Computed values

Crystal & Space group & Functional & Result \\
\hline
PrPaO4 & P4/mmm & r2SCAN meta-GGA & unit cell volume 82.86 Å³; number of atoms in the cell 6 \\
Rb3Pr3ZrS8 & R-3m & r²SCAN+rVV10 & conventional cell volume (hexagonal axes) 1359 Å³; number of formula units Z 3 \\
Na2Fe3Cl8 (sodium iron chloride) & R-3m & r2SCAN meta-GGA & volume of the unit cell (hexagonal axes) 886.1 Å³; number of atoms in the cell 39; volume per atom 22.72 Å³ \\
Ba3Mo2As4 & Cm & r2SCAN meta-GGA & cell volume 1528 Å³; number of atoms in the cell 54 \\